Calculated properties

Within r2SCAN, SrCa(OH)4 (I41/a) is found to have a misfit strain ε on Ge(001) (optimal simple match with symmetry preserved) of 12.4 %.